DFT results

With r2SCAN, we obtain for Pt3Sn4 in C2/m a unit-cell volume of 292.5 Å³, a number of formula units Z of 2 and a volume per atom of 20.89 Å³.
Calculations on TiAl2 in P6422 with r2SCAN yield a cell volume V (9 atoms) of 149.8 Å³ and a volume per atom of 16.64 Å³.
With r2SCAN, we obtain for delta-MoN in P6₃mc a cell volume V (Z = 8) of 160.6 Å³.
With r2SCAN, we obtain for fluor-topaz (Al₂SiO₄F₂) a volume of the unit cell of 343.4 Å³, a number of atoms in the cell of 36 and a volume per atom of 9.540 Å³.
Calculations on Li1 Ru2 Sc4 in R3̄m with r2SCAN yield a unit cell volume (hexagonal axes, 21 atoms) of 397.2 Å³.
Calculations on As1 H4 P3 Ra4 in R3m with rMS-RPBEl yield a volume of the unit cell (hexagonal axes, 36 atoms) of 1013 Å³.
With r2SCAN+rVV10, we obtain for K1 O2 Pb1 Tl1 in C2/m a unit cell volume of 458.4 Å³ and a number of formula units Z of 4.
Calculations on In5BN4P2 in P3m1 with SevenNet-0+D3(BJ) (machine-learned potential) yield a volume of the unit cell of 198.9 Å³ and a number of formula units Z of 1.